At the PET-OMAD-S (machine-learned potential) level, In2Al2As3Bi (Amm2) shows a cell volume of 440.1 Å³ and a number of atoms in the cell of 16.
According to r2SCAN, Sc4Hf3ZrFe16 (P-43m) has a cell volume of 349.2 Å³, a number of atoms in the cell of 24 and a volume per atom of 14.55 Å³.
At the r2SCAN level, YMoN3 (Ama2) shows a cell volume (20 atoms) of 292.2 Å³ and a volume per atom of 14.61 Å³.
According to HISS, Hf2Al2NbN5 (R-3m) has a cell volume (hexagonal axes, Z = 3) of 301.9 Å³.